[r²SCAN] PtNiMg2Ca8 [#44]: magnetic moment per formula unit = 0.00 μB
[r²SCAN] Mg2Ba [#194]: magnetic moment = 0.00 μB per formula unit
[r²SCAN] Fe3ReO6 [P21/c] (remark: another spin order may be lower): total spin moment = 11.0 μB per formula unit
[r²SCAN+rVV10] Ba2CsI4Cl [#140]: net moment per formula unit = 0.00 μB
[r²SCAN] Pt8Co [#139]: net moment per formula unit = 4.32 μB
[PBEsol+SOC] CuFr2Cl5 [#123] (remark: another spin order may be lower): total spin moment per formula unit = 0.75 μB
[HSEsol] Au2S [#224]: magnetic moment = 0.00 μB/formula unit
[r²SCAN] Cd2TiO4 [Fd-3m]: total magnetic moment = 0.00 μB/formula unit
[r²SCANh] In16BeSr15O40 [#1]: total magnetic moment = 0.00 μB per formula unit
[r²SCAN] NdRh2Si2 [I4/mmm] (remark: 4f moments left out): total spin moment = 0.00 μB/formula unit
[r²SCAN] RbNaCrO4 [Cc]: net magnetic moment = 0.00 μB per formula unit
[r²SCAN+rVV10] ZrNiIn [P-62m]: magnetic moment per formula unit = 0.00 μB
[PBEsol+SOC] MnFe2Si [Fm-3m] (remark: other calculations of this phase find no net moment): magnetic moment = 3.0 μB/formula unit
[r²SCAN] Al4CoMnO8 [#216] (remark: not the ground state): total magnetic moment = 8.00 μB per formula unit
[PBEsol+SOC] MnScLi2Se4 [#10]: magnetic moment per formula unit = 4.00 μB
[HSE06+D3] ZnBaAsH [#164]: magnetic moment = 0.00 μB per formula unit
[r²SCAN] NbOCl2 [#15]: total spin moment = 0.00 μB per formula unit
[r²SCAN+rVV10] K2Ag4Te3 [C2/m]: total spin moment = 0.00 μB per formula unit
[r²SCAN] SnPdS [#198]: magnetic moment = 0.00 μB per formula unit
[r²SCAN] Mo3Nb3Ge2 [#155]: total spin moment = 0.00 μB/formula unit
[r²SCAN] GaPd3Ni [#12]: total magnetic moment = 1.12 μB per formula unit
[r²SCAN] LaLu(BO3)2 [P-1]: net moment = 0.00 μB/formula unit
[r²SCAN] WAg2CaS4 [#28]: total magnetic moment = 0.00 μB/formula unit
[r²SCAN] Cr2AgYO8 [#82]: magnetic moment per formula unit = 0.00 μB